Calculated properties

When Sr<sub>4</sub>Ag<sub>2</sub>Ga (R-3m) is calculated with r²SCAN, the resistivity–mean free path product along the worst axis is 30.4 ×10⁻¹⁶ Ω m².

We ran r²SCAN on V<sub>4</sub>RuIr<sub>5</sub> (P4/mmm) and found that its resistivity–mean free path product along the worst axis is 12.1 ×10⁻¹⁶ Ω m².

We ran r²SCAN on Ca<sub>6</sub>Au<sub>2</sub>N (P2<sub>1</sub>/c) and found that its resistivity–mean free path product along the worst axis is 38.8 ×10⁻¹⁶ Ω m².

When ZrPt2Cu (P4/mmm) is calculated with r²SCAN, the resistivity–mean free path product along the worst axis is 31.0 ×10⁻¹⁶ Ω m².

We ran r²SCAN on Pd<sub>5</sub>Bi<sub>2</sub>Se<sub>2</sub> (C2/m) and found that its resistivity–mean free path product along the worst axis is 48.9 ×10⁻¹⁶ Ω m².

We ran r²SCAN on MgNb<sub>5</sub>O<sub>8</sub> (P4/m) and found that its resistivity–mean free path product along the worst axis is 42.1 ×10⁻¹⁶ Ω m².

When Ag2Te2S (C2/m) is calculated with r²SCAN+rVV10, the resistivity–mean free path product along the worst axis is 37.4 ×10⁻¹⁶ Ω m².

When Ca<sub>2</sub>Sn<sub>2</sub>Bi<sub>3</sub> (C2/m) is calculated with r²SCAN+rVV10, the resistivity–mean free path product along the worst axis is 190 ×10⁻¹⁶ Ω m².

When La2Cu5Zn12 (R-3m) is calculated with r²SCAN, the resistivity–mean free path product along the worst axis is 18.0 ×10⁻¹⁶ Ω m².

We ran r²SCAN on Sr<sub>2</sub>Pd<sub>3</sub>AlSn<sub>4</sub> (P-4m2) and found that its resistivity–mean free path product along the worst axis is 29.0 ×10⁻¹⁶ Ω m².

We ran r²SCAN on Ti<sub>5</sub>MnFe<sub>4</sub> (P4/mmm) and found that its resistivity–mean free path product along the worst axis is 26.7 ×10⁻¹⁶ Ω m² and its degree of spin polarization of the current is -3 %.

When Tb<sub>12</sub>Os<sub>5</sub>C<sub>15</sub> (P-62m) is calculated with r²SCAN, the resistivity–mean free path product along the worst axis is 64.7 ×10⁻¹⁶ Ω m² and the degree of spin polarization of the current is 26 %.

When NbPd<sub>14</sub>Zn (P4/mmm) is calculated with r²SCAN, the resistivity–mean free path product along the worst axis is 14.5 ×10⁻¹⁶ Ω m².

When Zr3PdCu2Al3 (P-62m) is calculated with r²SCAN, the resistivity–mean free path product along the worst axis is 38.0 ×10⁻¹⁶ Ω m².

When CoCrSe<sub>3</sub> (Cmc2<sub>1</sub>) is calculated with r²SCAN, the resistivity–mean free path product along the worst axis is 53.2 ×10⁻¹⁶ Ω m² and the degree of spin polarization of the current is 18 %.

We ran r²SCAN on LiAg<sub>3</sub>Ir<sub>2</sub>O<sub>6</sub> (C2/m) and found that its resistivity–mean free path product along the worst axis is 102 ×10⁻¹⁶ Ω m² and its degree of spin polarization of the current is -100 %.

When LaAg<sub>2</sub>Zn (Cmcm) is calculated with r²SCAN, the resistivity–mean free path product along the worst axis is 14.0 ×10⁻¹⁶ Ω m².

We ran r²SCAN on Pt12Ga3Si (P4/mmm) and found that its resistivity–mean free path product along the worst axis is 17.9 ×10⁻¹⁶ Ω m².

When Ag<sub>14</sub>AlSi (Amm2) is calculated with r²SCAN, the resistivity–mean free path product along the worst axis is 15.9 ×10⁻¹⁶ Ω m².

When MgNiIr<sub>2</sub> (C2/m) is calculated with r²SCAN, the resistivity–mean free path product along the worst axis is 17.8 ×10⁻¹⁶ Ω m² and the degree of spin polarization of the current is 15 %.

When Y5Pd2In4 (Pbam) is calculated with r²SCAN, the resistivity–mean free path product along the worst axis is 47.0 ×10⁻¹⁶ Ω m².

We ran r²SCAN on Sc<sub>2</sub>MgSn<sub>3</sub> (C2/c) and found that its resistivity–mean free path product along the worst axis is 31.9 ×10⁻¹⁶ Ω m².

When Y<sub>3</sub>RuCu<sub>2</sub> (P4/mmm) is calculated with r²SCAN, the resistivity–mean free path product along the worst axis is 13.7 ×10⁻¹⁶ Ω m².

We ran r²SCAN on ZrTiSn (P4/nmm) and found that its resistivity–mean free path product along the worst axis is 36.7 ×10⁻¹⁶ Ω m² and its degree of spin polarization of the current is -1 %.

We ran r²SCAN on Y<sub>3</sub>RhIrPtZn<sub>3</sub> (P-6) and found that its resistivity–mean free path product along the worst axis is 18.9 ×10⁻¹⁶ Ω m².

We ran r²SCAN on Y<sub>3</sub>IrIn<sub>5</sub> (P-62m) and found that its resistivity–mean free path product along the worst axis is 31.0 ×10⁻¹⁶ Ω m².

We ran r²SCAN on SrLaAu<sub>4</sub> (Immm) and found that its resistivity–mean free path product along the worst axis is 20.0 ×10⁻¹⁶ Ω m².

We ran r²SCAN+rVV10 on indium monotelluride (InTe) (P4/m) and found that its resistivity–mean free path product along the worst axis is 345 ×10⁻¹⁶ Ω m².

When Ba<sub>3</sub>Au<sub>2</sub>Ga<sub>2</sub> (Immm) is calculated with r²SCAN, the resistivity–mean free path product along the worst axis is 34.6 ×10⁻¹⁶ Ω m².

When Y<sub>6</sub>Co<sub>2</sub>Pt (Immm) is calculated with r²SCAN, the resistivity–mean free path product along the worst axis is 62.0 ×10⁻¹⁶ Ω m² and the degree of spin polarization of the current is 7 %.

We ran r²SCAN on AcMg<sub>2</sub>Ag (Cmcm) and found that its resistivity–mean free path product along the worst axis is 24.8 ×10⁻¹⁶ Ω m².

We ran r²SCAN on MoCrFe (Imma) and found that its resistivity–mean free path product along the worst axis is 15.5 ×10⁻¹⁶ Ω m².